Computed values

According to r²SCAN+rVV10, a-Si₀.₆₂Na₀.₂Li₀.₁₈O₁.₄₃ (remark: a learned potential made the glass) has a phonon contribution to the entropy at 300 K of 1.95 k_B per atom and a ZPVE of 93.4 meV/atom.
At the r²SCAN+rVV10 level, a-Al₀.₅₃La₀.₄₇O₁.₅ (remark: a learned potential made the glass) shows a phonon contribution to the entropy at 300 K of 2.41 k_B per atom and a ZPVE of 71.4 meV/atom.
According to r²SCAN+rVV10, a-In₀.₉₂Sn₀.₀₈Ox (remark: a learned potential made the glass) has a phonon contribution to the entropy at 300 K of 2.67 k_B per atom and a ZPVE of 60.4 meV/atom.
At the r²SCAN+rVV10 level, a-In₀.₅Ga₀.₃₅Zn₀.₀₉Al₀.₀₆O₁.₄₅₅ (remark: a learned potential made the glass) shows a phonon contribution to the entropy at 300 K of 2.55 k_B per atom and a ZPVE of 65.5 meV/atom.